First-principles data

PBEsol gives Sr2Mn4Si3Ge (Amm2) (external pressure of 2 GPa) a distance from silicon to the furthest atom in its first coordination sphere of 2.347 Å and a (V − V_0)/V_0 of -2.343 %.